Crystal, Symmetry, Case, Method, Remark, Enthalpy of formation [eV per atom], experimental value
Heusler ZrCu2Al, Fm-3m, -, GGA-PBEsol, -, -0.38, -
CdZnS2, P-4m2, -, r²SCAN, -, -0.87, -
LaAl2Sb2, P-3m1, -, PET-OMat-S (machine-learned potential), -, -0.36, -
MnTiN2, P63mc, -, r²SCAN, -, -1.22, -
Hf2CSn MAX phase, P63/mmc, -, GGA-PBE, doubtful: it includes the strain energy of another functional's geometry, -0.78, -
Na4AgTeO6, C2/m, -, r²SCAN, -, -1.46, -
CoFe5O8, P2/c, -, r²SCAN+U, -, -1.63, -
Cs2CuAlCl6, C2, -, GGA-PBE, -, -1.62, -
CaPtPb, P-62m, -, r²SCAN, -, -0.80, -
Bi2Ge2Po2Te3, P3m1, -, r²SCAN+D4, -, -0.09, -
KNa5P2, Immm, -, r²SCAN+rVV10, -, -0.40, -
AlPO4, I-4, -, r²SCAN0, -, -2.94, "AlPO4 (phase not stated): formation enthalpy -1733.8 kJ/mol (single crystal, 298 K)"
CaIrZnH6, F-43m, no spin, r²SCAN, -, -0.26, -
Na3BaSrN, P3m1, -, r²SCAN, -, -0.31, -
NiCuAl2, P-6m2, -, r²SCAN, doubtful: it includes the strain energy of another functional's geometry, -0.31, -
ZnBe2I4Br2, P42/m, -, r²SCAN+rVV10, -, -0.81, -
Ba2Ag2Pb, Immm, -, r²SCAN, -, -0.46, -
KGeSiH, C2/m, -, r²SCAN, -, -0.18, -
TiVI6, P-31m, -, r²SCAN+rVV10, -, -0.86, -
TiBi, P63/mmc, -, r²SCAN, -, -0.22, -
TiNiGe, Pnma, -, revTPSS, doubtful: it includes the strain energy of another functional's geometry, -0.77, -
CsO2, Pnma, -, r²SCAN+U, -, -1.06, "CsO2 (I4/mmm): formation enthalpy -289.73 kJ/mol, or -1.001 eV/atom (298 K)"
In4P3As, P-4m2, -, DFT-LDA, doubtful: it includes the strain energy of another functional's geometry, -0.20, -
Nd2ZnO4, I-4m2, -, r²SCAN, -, -2.98, -